DFT results

Crystal  Symmetry  Method  Result
ScHfIr2  I4/mmm, tetragonal  r2SCAN  electronic density of states N(EF) with SO coupling 0.37 per eV per atom; cohesive energy with SOC 6.76 eV atom⁻¹
HfZrMn4  P63mc  r2SCAN  electronic density of states N(EF) with SO coupling 0.50 per eV per atom; cohesive energy with SOC 4.27 eV atom⁻¹
ScHf2Zr  Imm2, orthorhombic  r2SCAN  electronic density of states N(EF) with SO coupling 0.63 per eV per atom; cohesive energy with SOC 5.41 eV atom⁻¹
BaPt2Ga2  Fddd, orthorhombic  r2SCAN  electronic density of states N(EF) with SO coupling 0.29 per eV per atom
Sc5Ge2Te2  Cmce  r2SCAN  electronic density of states N(EF) with SO coupling 0.67 per eV per atom
NaMnHfS4  Cm, monoclinic  r2SCAN  electronic density of states N(EF) with SO coupling 0.18 per eV per atom; cohesive energy with SOC 4.56 eV atom⁻¹
NbRuRhAu  Pmmm, orthorhombic  r2SCAN  electronic density of states N(EF) with SO coupling 0.75 per eV per atom
Ni8Ir2Ga  C2/m  r2SCAN  electronic density of states N(EF) with SO coupling 1.06 per eV per atom
La2Ir2Ga  C2/c, monoclinic  r2SCAN  electronic density of states N(EF) with SO coupling 0.38 per eV per atom
U6Mn  I4/mcm, tetragonal  r2SCAN  electronic density of states N(EF) with SO coupling 1.92 per eV per atom
Sc2OsTl  P4/mmm  r2SCAN  electronic density of states N(EF) with SO coupling 0.29 per eV per atom
Ti4Ir2Cu3  P-3m1, trigonal  r2SCAN  electronic density of states N(EF) with SO coupling 0.42 per eV per atom; cohesive energy with SOC 5.24 eV atom⁻¹